When the (011) surface of Cs3AsTe3 [No. 14] is calculated with r2SCAN+rVV10, the surface energy σ is 0.3 J m⁻².
When the (10-11) surface of hcp Ni [P63/mmc] (3.7 Å film) is calculated with PBEsol, the surface energy σ is 2.4 J m⁻². Experimentally, Ni (Fm-3m) has a mean surface energy of 2.28 J/m².
We ran PET-MAD-S 1.6 (machine-learned potential) on the (110) surface of Y2Pt6Si [No. 12] (9.5 Å film) and found that its surface energy σ is 1.8 J m⁻².
We ran r2SCAN on the (001) surface of Au8GeS6 [No. 33] and found that its surface energy σ is 0.3 J m⁻².
We ran r2SCAN on the (111) surface of Li2Zn3GeP4 [No. 111] (remark: may be polar) and found that its surface energy σ is 0.7 J m⁻².
When the (331) surface of Zr4Pd2O [Fd-3m] is calculated with PBEsol, the surface energy σ is 1.9 J m⁻².
When the (110) surface of CsYTe4 [No. 125] is calculated with r2SCAN+rVV10, the surface energy σ is 0.4 J m⁻².
We ran HSE06 on the (10-10) surface of SrMg2Au4Al [R-3m] (5.2 Å film) (remark: doubtful: it includes the strain energy of another functional's geometry) and found that its surface energy σ is 0.8 J m⁻².